formula, symmetry, functional, remark, result
tetragonal Mg3BeS4, I-42m, r2SCAN, -, unit cell volume (16 atoms) 324.9 Å³
cubic TiGeF6, P213, r2SCAN, -, unit cell volume 532.8 Å³; number of atoms in the cell 32
monoclinic Mg2BiO4, C2/m, r2SCAN, -, unit cell volume (28 atoms) 359.2 Å³; volume per atom 12.83 Å³
tetragonal CoFe3, P4/mmm, PBE, -, unit cell volume (4 atoms) 46.16 Å³
cubic ZnSc3N, Pm-3m, r2SCAN, -, unit cell volume (Z = 1) 84.40 Å³; volume per atom 16.88 Å³
tetragonal BiY2O2, I4/mmm, SevenNet-0 (machine-learned potential), -, unit cell volume (10 atoms) 208.2 Å³
monoclinic PdCoHf4P2, Pm, r2SCAN, -, unit cell volume (8 atoms) 135.0 Å³
monoclinic ordered LiSn0.5Si0.5S2, Cm, r2SCAN, -, unit cell volume 336.2 Å³; number of atoms in the cell 16
monoclinic ZrHf2GeO8, Cm, r2SCAN, -, unit cell volume (Z = 2) 326.9 Å³; volume per atom 13.62 Å³
ScPdCuGa, F-43m, r2SCAN, -, unit cell volume 244.6 Å³; number of formula units Z 4
trigonal Sn4TeS7, P3m1, PET-OMat-S+D3(BJ) (machine-learned potential), -, unit cell volume 287.7 Å³; number of formula units Z 1
hexagonal CaTe, P63/mmc, HSE06, -, unit cell volume 131.2 Å³; number of atoms in the cell 4; volume per atom 32.79 Å³
CrFeSi2, Fm-3m, LDA, doubtful, unit cell volume 169.7 Å³; number of formula units Z 4
monoclinic TaTiCaNaO6, Pc, r2SCAN, -, unit cell volume 228.6 Å³; number of atoms in the cell 20
cubic AgCuYCa, F-43m, MACE-MPA-0 (machine-learned potential), -, unit cell volume 373.2 Å³; number of formula units Z 4
hexagonal ZnBaOS, P63mc, HSE06, -, unit cell volume (Z = 2) 172.7 Å³
tetragonal ScMgNO, P4/mmm, r2SCAN, -, unit cell volume 42.41 Å³; number of atoms in the cell 4
UNi5, F-43m, r²SCAN+SOC, -, unit cell volume 300.0 Å³; number of atoms in the cell 24
Pt, -, LDA, -, unit cell volume (4 atoms) 58.94 Å³
H2Si3O5, Ama2, r2SCAN, -, unit cell volume 924.0 Å³; number of formula units Z 4
cubic BiCdLi, F-43m, r2SCAN, -, unit cell volume 322.0 Å³; number of formula units Z 4; volume per atom 26.84 Å³
tetragonal SnIn2Cu5, I4/mmm, PET-OMat-S (machine-learned potential), -, unit cell volume (Z = 2) 257.5 Å³
trigonal GaMoZrC, P3m1, PBEsol, -, unit cell volume 232.9 Å³; number of atoms in the cell 16
hexagonal RuVGe, P-6m2, PET-MAD-S 1.6 (machine-learned potential), -, unit cell volume 41.86 Å³; number of atoms in the cell 3; volume per atom 13.95 Å³